{"formula": "CaAgCuCl4", "sg": "P21", "xc": "r2SCAN", "conventional cell volume (Z = 4) [Å³]": 673.7, "volume per atom [Å³]": 24.06}
{"formula": "LaYGa2O6", "sg": "I-4, tetragonal", "xc": "r2SCAN+rVV10", "conventional cell volume [Å³]": 2064, "number of formula units Z": 16}
{"formula": "NaZn2InS4", "sg": "P-3m1, trigonal", "xc": "r2SCAN", "conventional cell volume [Å³]": 163.2, "number of formula units Z": 1}
{"formula": "Na3AgC4", "sg": "R-3m, rhombohedral", "xc": "r2SCAN", "conventional cell volume (hexagonal axes, Z = 3) [Å³]": 448.8, "volume per atom [Å³]": 18.70}
{"formula": "ordered Sn1.5Si0.5Pb3", "sg": "R3m, rhombohedral", "xc": "HISS", "conventional cell volume (hexagonal axes, 30 atoms) [Å³]": 1092}
{"formula": "SrZn3Al2", "sg": "Cmcm, orthorhombic", "xc": "r2SCAN", "conventional cell volume [Å³]": 468.7, "number of atoms in the cell": 24, "volume per atom [Å³]": 19.53}
{"formula": "Sn12TeS23", "sg": "R3", "xc": "HSE06+D3", "conventional cell volume (hexagonal axes) [Å³]": 2407, "number of atoms in the cell": 108}
{"formula": "ZrTi3O8", "sg": "C222, orthorhombic", "xc": "MACE-MPA-0 (machine-learned potential)", "conventional cell volume [Å³]": 302.4, "number of formula units Z": 2}
{"formula": "Sr4NiFeGe2O12", "sg": "P4/mmm", "xc": "r2SCAN", "conventional cell volume [Å³]": 219.6, "number of atoms in the cell": 20, "volume per atom [Å³]": 10.98}
{"formula": "HfSi5N8", "sg": "Pm, monoclinic", "xc": "GFN1-xTB (tight binding)", "conventional cell volume [Å³]": 168.4, "number of formula units Z": 1}
{"formula": "Ba3SnTi2O9", "sg": "P4/mmm, tetragonal", "xc": "rigid-ion Morse (force field)", "conventional cell volume (15 atoms) [Å³]": 198.6}
{"formula": "Tl3Co2Cl8", "sg": "C2/m, monoclinic", "xc": "r2SCAN+U+rVV10", "conventional cell volume [Å³]": 718.4, "number of formula units Z": 2, "volume per atom [Å³]": 27.63}